CrK5O4F2 (space group Amm2, #38); r²SCAN+U; hole effective density of states (Nv) at 300 K 1.1e+21 cm^-3; energy separation to the next valence band of the same spin 2.34 eV; absolute energy difference between the majority- and minority-spin VBMs 2.45 eV
CsEu(CO3)2 (space group C2/c); r2SCAN; hole effective density of states (Nv) at 300 K 1.4e+20 cm^-3; energy separation to the next valence band of the same spin 0.00 eV; absolute energy difference between the majority- and minority-spin VBMs 0.34 eV
Pt2NiRb2O6 (space group C2/m, #12); r²SCAN+U; hole effective density of states (Nv) at 300 K 8.5e+20 cm^-3; energy separation to the next valence band of the same spin 0.00 eV; absolute energy difference between the majority- and minority-spin VBMs 0.04 eV
Ni5V2O8(OH)4 (space group C2/m); r²SCAN+U; hole effective density of states (Nv) at 300 K 2.4e+20 cm^-3; energy separation to the next valence band of the same spin 0.07 eV; absolute energy difference between the majority- and minority-spin VBMs 0.38 eV
AgZnCrF6 (space group P-31c); r²SCAN+U; hole effective density of states (Nv) at 300 K 5.4e+20 cm^-3; energy separation to the next valence band of the same spin 0.00 eV; absolute energy difference between the majority- and minority-spin VBMs 0.11 eV
Co3K4F12 (space group C2/m, #12); r²SCAN+U; hole effective density of states (Nv) at 300 K 1.3e+21 cm^-3; energy separation to the next valence band of the same spin 0.00 eV; absolute energy difference between the majority- and minority-spin VBMs 0.87 eV
MnNa2RbCl6 (space group P1, #1); r²SCAN+U+rVV10; hole effective density of states (Nv) at 300 K 3.1e+20 cm^-3; energy separation to the next valence band of the same spin 0.43 eV; absolute energy difference between the majority- and minority-spin VBMs 0.44 eV
CuY2B4O10 (space group P21/c, #14); r2SCAN; hole effective density of states (Nv) at 300 K 1.4e+21 cm^-3; energy separation to the next valence band of the same spin 0.00 eV; absolute energy difference between the majority- and minority-spin VBMs 0.33 eV
VRaF6 (space group C2/m, #12); r²SCAN+U; hole effective density of states (Nv) at 300 K 5.6e+20 cm^-3; energy separation to the next valence band of the same spin 2.37 eV; absolute energy difference between the majority- and minority-spin VBMs 2.46 eV
α-manganese(III) oxide (space group Pbca, #61); r²SCAN+U; hole effective density of states (Nv) at 300 K 1.1e+20 cm^-3; energy separation to the next valence band of the same spin 0.00 eV; absolute energy difference between the majority- and minority-spin VBMs 2.40 eV
WCr3Li2O8 (space group Cc, #9); r²SCAN+U; hole effective density of states (Nv) at 300 K 4.4e+19 cm^-3; energy separation to the next valence band of the same spin 0.19 eV; absolute energy difference between the majority- and minority-spin VBMs 0.88 eV
alpha-AgSO4 (space group C2/c); r2SCAN; hole effective density of states (Nv) at 300 K 1.3e+20 cm^-3; energy separation to the next valence band of the same spin 0.04 eV; absolute energy difference between the majority- and minority-spin VBMs 0.01 eV
VOF (space group Pnma); r²SCAN+U; hole effective density of states (Nv) at 300 K 3e+20 cm^-3; energy separation to the next valence band of the same spin 0.00 eV; absolute energy difference between the majority- and minority-spin VBMs 2.64 eV
NpMnCa2O6 (space group R-3, #148); r²SCAN+U; hole effective density of states (Nv) at 300 K 1.6e+20 cm^-3; energy separation to the next valence band of the same spin 0.10 eV; absolute energy difference between the majority- and minority-spin VBMs 1.78 eV
GdB6O9(OH)3 (space group R3c); r2SCAN; hole effective density of states (Nv) at 300 K 8e+20 cm^-3; energy separation to the next valence band of the same spin 0.00 eV; absolute energy difference between the majority- and minority-spin VBMs 0.05 eV
Eu6NpO12 (space group R-3); r2SCAN; hole effective density of states (Nv) at 300 K 7.1e+20 cm^-3; energy separation to the next valence band of the same spin 0.00 eV; absolute energy difference between the majority- and minority-spin VBMs 1.16 eV